Simulation summary

DFT-r2SCAN predicts that Mg17La2 in P6_3/mmc, #194 has an incompressibility of 40 GPa.
r2SCAN+rVV10 gives NbZrTe3 in C2/m, #12 an incompressibility of 80 GPa.
Experiment gives CuAlSe2 (I-42d) a bulk modulus of 84 GPa (chalcopyrite). DFT-r2SCAN predicts that chalcopyrite CuAlSe2 in I-42d has an incompressibility of 72 GPa.
DFT-r2SCAN gives Rh4SbTe3 in P-6m2, #187 an incompressibility of 139 GPa.
DFT-r2SCAN gives AgCuLa2 in Pmc2_1, #26 an incompressibility of 52 GPa.
DFT-r2SCAN predicts that Ru2Tm5 in C2/c, #15 has an incompressibility of 70 GPa.
r2SCAN+rVV10 predicts that SnCdS2 in R-3m, #166 has an incompressibility of 73 GPa.
DFT-PBEsol predicts that Sn6S2Se3Te in C2/m, #12 has an incompressibility of 54 GPa.